First-principles data

crystal & space group & case & method & outward shift δz of outer Bi atoms with respect to mid-slab [Å] \\
\hline
Bi3AsSe3 & P21/m & (10-1) surface, ending in half a plane of Bi over Se, half a plane of As, half a plane of Bi and Bi & r2SCAN+rVV10 & -0.28 \\